| Crystal | Symmetry | Theory | Result |
|---|---|---|---|
| KYMgCl6 | P-31c | r²SCAN+rVV10 | potassium electric field gradient (Vzz) -0.36 ×10²¹ V/m²; asymmetry parameter η of the K EFG tensor 0.00; magnitude of e²qQ/h at the K site 0.520 MHz; highest NQR transition frequency for K 0.260 MHz; yttrium electric field gradient (Vzz) 1.46 ×10²¹ V/m²; asymmetry parameter η of the Y EFG tensor 0.00 |
| CsAgCl4 | C2/c | r²SCAN+rVV10 | cesium electric field gradient (Vzz) 3.02 ×10²¹ V/m²; asymmetry parameter η of the Cs EFG tensor 0.07; magnitude of e²qQ/h at the Cs site 0.250 MHz; highest NQR transition frequency for Cs 0.054 MHz; silver electric field gradient (Vzz) -8.25 ×10²¹ V/m²; asymmetry parameter η of the Ag EFG tensor 0.11 |
| Cs2TiTa6O18 | P-3m1 | DFT (r2SCAN) | cesium electric field gradient (Vzz) 0.21 ×10²¹ V/m²; asymmetry parameter η of the Cs EFG tensor 0.00; magnitude of e²qQ/h at the Cs site 0.018 MHz; highest NQR transition frequency for Cs 0.004 MHz; titanium electric field gradient (Vzz) -0.037 ×10²¹ V/m²; asymmetry parameter η of the Ti EFG tensor 0.00 |
| Na5PaTe5 | C2/m | r²SCAN+rVV10 | protactinium electric field gradient (Vzz) 17.8 ×10²¹ V/m²; asymmetry parameter η of the Pa EFG tensor 0.18 |
| SrAl3Ge3 | R-3 | DFT (r2SCAN) | strontium electric field gradient (Vzz) -1.79 ×10²¹ V/m²; asymmetry parameter η of the Sr EFG tensor 0.00; magnitude of e²qQ/h at the Sr site 13.2 MHz; highest NQR transition frequency for Sr 2.20 MHz; aluminum electric field gradient (Vzz) 0.25 ×10²¹ V/m²; asymmetry parameter η of the Al EFG tensor 0.47 |
| SrYIn2 | P4/mmm | DFT (r2SCAN) | strontium electric field gradient (Vzz) 1.93 ×10²¹ V/m²; asymmetry parameter η of the Sr EFG tensor 0.00; magnitude of e²qQ/h at the Sr site 14.2 MHz; highest NQR transition frequency for Sr 2.37 MHz; yttrium electric field gradient (Vzz) -1.01 ×10²¹ V/m²; asymmetry parameter η of the Y EFG tensor 0.00 |
| CdGaIO6 | P-31c | DFT (r2SCAN) | cadmium electric field gradient (Vzz) -2.10 ×10²¹ V/m²; asymmetry parameter η of the Cd EFG tensor 0.00; gallium electric field gradient (Vzz) 2.47 ×10²¹ V/m²; asymmetry parameter η of the Ga EFG tensor 0.00; magnitude of e²qQ/h at the Ga site 10.2 MHz; highest NQR transition frequency for Ga 5.11 MHz |
| Ba2NiSb2 | Ibam | r²SCAN+rVV10 | barium electric field gradient (Vzz) -6.01 ×10²¹ V/m²; asymmetry parameter η of the Ba EFG tensor 0.43; magnitude of e²qQ/h at the Ba site 34.3 MHz; highest NQR transition frequency for Ba 17.7 MHz; nickel electric field gradient (Vzz) 2.19 ×10²¹ V/m²; asymmetry parameter η of the Ni EFG tensor 0.90 |